Computed values

* K2O13Ti6 (No. 12): r²SCAN+rVV10 volume of the unit cell (84 atoms) 1137 Å³, volume per atom 13.53 Å³
* Ce2Pt8P (Amm2): DFT (r2SCAN) volume of the unit cell (Z = 2) 404.4 Å³
* Be3LiNaO4 (No. 187): r²SCAN+rVV10 volume of the unit cell 110.4 Å³, number of atoms in the cell 9
* Ba2O7SrTi2 (No. 42): hybrid DFT (HSE06) volume of the unit cell (48 atoms) 664.3 Å³, volume per atom 13.84 Å³
* Nb3CN2 (Immm): DFT (PBE) volume of the unit cell (12 atoms) 131.9 Å³, volume per atom 11.00 Å³
* MnFeSi5 (Cmmm): DFT (r2SCAN) volume of the unit cell 366.0 Å³, number of formula units Z 4
* Al3PdY3 (No. 12): DFT (r2SCAN) volume of the unit cell 648.2 Å³, number of formula units Z 4
* I4KRb3 (No. 221): PET-OMAD-S (machine-learned potential) volume of the unit cell 378.1 Å³, number of formula units Z 1
* AgHg2AlSe4 (I-42m): hybrid DFT (HSE06) volume of the unit cell 433.2 Å³, number of formula units Z 2
* zinc-blende AlP (F-43m): DFT (PBEsol) volume of the unit cell (8 atoms) 163.7 Å³
* Cl6CsRbZr (No. 216): DFT (r2SCAN) volume of the unit cell 1115 Å³, number of formula units Z 4, volume per atom 30.98 Å³
* NbO4Rh (No. 13): DFT (r2SCAN) volume of the unit cell (Z = 2) 132.1 Å³, volume per atom 11.01 Å³
* Nb5Ta6 (No. 12): DFT (PBEsol) volume of the unit cell (22 atoms) 387.4 Å³, volume per atom 17.61 Å³
* SeSiZn3 (No. 156): DFT (r2SCAN) volume of the unit cell 101.9 Å³, number of atoms in the cell 5
* CsNaTe (No. 129): DFT (r2SCAN) volume of the unit cell 244.3 Å³, number of atoms in the cell 6
* GeK2O4Zn (No. 29): hybrid DFT (HSE06) volume of the unit cell (Z = 8) 987.5 Å³
* HfN2Ru (No. 123): DFT (PBE) volume of the unit cell 43.32 Å³, number of atoms in the cell 4
* As2GaIn4N3 (No. 160): LAK volume of the unit cell (hexagonal axes) 603.3 Å³, number of atoms in the cell 30
* AlGaSc2 (No. 38): DFT (r2SCAN) volume of the unit cell 158.2 Å³, number of formula units Z 2
* Cu2Ni7 (No. 162): EAM (force field) volume of the unit cell (9 atoms) 100.9 Å³, volume per atom 11.21 Å³
* double perovskite Ba2ErO6Sb: LDA+U volume of the unit cell (40 atoms) 573.3 Å³
* CCo2P2Sr2 (No. 12): DFT (r2SCAN) volume of the unit cell (14 atoms) 244.0 Å³
* Ag3F6Ni (No. 14): r²SCAN+U volume of the unit cell 267.6 Å³, number of atoms in the cell 20
* Hf2NbN3 (P-3m1): PET-MAD-S 1.6 (machine-learned potential) volume of the unit cell (6 atoms) 68.42 Å³, volume per atom 11.40 Å³
* AlN2W (No. 156): AM05 volume of the unit cell (4 atoms) 44.16 Å³
* Li2Nb2SSe3 (No. 156): DFT-LDA volume of the unit cell 132.6 Å³, number of formula units Z 1
* D022 Pd3Ta: DFT-LDA volume of the unit cell 116.6 Å³, number of atoms in the cell 8
* ordered MoS1.5Se0.5 (No. 164): PET-MAD-S 1.6+D3(BJ) (machine-learned potential) volume of the unit cell (12 atoms) 222.0 Å³
* RuSi3Zr2 (No. 194): HISS volume of the unit cell (Z = 2) 180.0 Å³
* SnSiGe2 (P3m1): DFT (PBEsol) volume of the unit cell (4 atoms) 99.47 Å³
* SSb2 (No. 59): optB86b-vdW volume of the unit cell (Z = 2) 189.1 Å³, volume per atom 31.52 Å³
* C2TiV2 (No. 71): DFT-LDA volume of the unit cell 106.6 Å³, number of atoms in the cell 10